DFT results

## Ti6TaFe5 [Immm, orthorhombic]
DFT (r2SCAN) results
Vzz at the Ta nucleus: 3.98 ×10²¹ V/m²
asymmetry parameter of the electric field gradient at Ta: 0.87
Ta quadrupolar coupling magnitude: 305 MHz
highest zero-field quadrupole resonance frequency of the Ta nuclei: 60.2 MHz

## CaPbMo2O8 [P-3m1]
DFT (r2SCAN) results
E_hull: 85 meV/atom
cohesive energy Ec: 5.52 eV atom⁻¹
mass density: 4.40 g/cm³
formation energy per atom including spin-orbit coupling: -2.249 eV atom⁻¹

## Sm5Ru2 [C2/c]
DFT (r2SCAN) results
nearest-neighbour Sm–Ru distance: 2.75 angstrom

## ScAl3N4 [P3m1]
hybrid DFT (HSE06) results
calculated direct gap Eg^dir: 4.58 eV

## AlNiF6 [R-3]
DFT (r2SCAN) results
minimum optical phonon frequency ω_min at the Γ point (imaginary modes negative): 149.4 cm⁻¹

## Rb2VOF5 [I4mm]
DFT (r2SCAN) results
bulk modulus K: 20 GPa

## Ni2Mn3Cr(PO4)6 [P1]
r²SCAN+U results
calculated direct gap Eg^dir: 0.79 eV

## W2ZnO4 [Fd-3m, cubic], -2.25% biaxial (111) strain at constant perpendicular cell length
HISS results
calculated band gap Eg: 0.0 eV